With DFT-r2SCAN, we obtain for a (001)-oriented surface of Ir2Ta in Pnma, no. 62 an E_surf of 2.66 J/m².
With r2SCAN shifted to the HSE06 gap, we obtain for Ag2UO8Se2 in P21/c, no. 14 a refractive index (589 nm, 20° from c) of 1.99, a RI at 589 nm (along b) of 2.00 and a RI at 589 nm (vibration direction 30° from a) of 2.03.
Calculations on ZnSb2 in P43212 with r2SCAN+rVV10 yield a C11 of 73.7 GPa, a C12 of 39.0 GPa, a C13 of 31.8 GPa, a C33 of 71.1 GPa, a C44 of 25.5 GPa and a C66 of 36.3 GPa.
Calculations on a film of lanthanum on zinc selenide (001) with DFT-r2SCAN yield a specific interface energy γ_i of -4.47 J/m².
Calculations on a N-on-O substitution paired with a vacancy on the O sublattice in rutile tin(IV) oxide with PBE0 yield an E(2+/+) - E_VBM of 1.77 eV.
Calculations on CrTiP in Pnma, no. 62 with DFT-r2SCAN yield a maximum ρλ over the transport axes of 58.7 ×10⁻¹⁶ Ω m².
With PET-OMat-S (machine-learned potential), we obtain for LuTlRb2Cl6 in P4/mmm, no. 123 a ΔH_f of -1.95 eV/atom.
With r2SCAN+rVV10, we obtain for AlAgGeSe4 in I-4, no. 82 a 4p-projected electron count per Se site in the occupied bands of 4.5 and a mean energy of the filled selenium 4p states measured from the valence band edge of -2.51 eV.
Calculations on ZnMg2Te3 in Pnnm, no. 58 with r2SCAN+rVV10 yield a G-modulus of 14 GPa and an elastic modulus of 38 GPa.
Calculations on amorphous Si60Y40 oxynitride with 14% N with a learned potential yield a mass density ρ_m of 3.631 g/cm3, an atom density of 74.383 atoms/nm³ and a mean cation co-ordination number of 5.012.
Calculations on a vacancy on the N sublattice in Sm2O2CN2 in P-3m1, no. 164 with r2SCAN with HSE06 band edges (remark: further charges may be stable; 4f levels left out) yield an E(+/0) - E_VBM of 4.06 eV, an E_CBM - E(+/0) of 0.99 eV, an E(0/-) - E_VBM of 4.56 eV, an E_CBM - E(0/-) of 0.49 eV, an E(-/2-) - E_VBM of 4.74 eV and an E_CBM - E(-/2-) of 0.30 eV.
With PBEsol+DMFT, we obtain for FeCo5 in R32 a maximum dynamically screened moment of a d shell in the paramagnetic state of 1.599 Bohr magnetons and a largest instantaneous d-shell moment m_inst of 2.311 Bohr magnetons.
With r2SCAN+rVV10, we obtain for Sr8Sb4OF2 in I4/mmm, no. 139 a K_0 of 47 GPa.
With r2SCAN+rVV10, we obtain for melt-quenched amorphous titanium tantalum hafnium oxide (Ti0.66Ta0.19Hf0.15O2.095) (remark: a learned potential made the glass) a material density of 5.685 g/cm3, a Young's modulus E of 118.586 GPa, a mean number of nearest neighbours around a cation of 5.792, a mean nearest-neighbour bond distance of 1.978 angstrom and an E_form of -3.307 eV/atom.
Calculations on Ag3PtY4 in Pmm2, no. 25 with DFT-r2SCAN yield a G-modulus of 14.2 GPa, an elastic modulus of 40.0 GPa, a lateral contraction ratio ν of 0.41, a D_calc of 7.57 g/cm3, a bulk modulus (K) of 74.6 GPa and a Ranganathan–Ostoja-Starzewski anisotropy index of 13.
With DFT-HSE06, we obtain for C15H17N3O4 in P-1, no. 2 a computed band gap of 3.52 eV.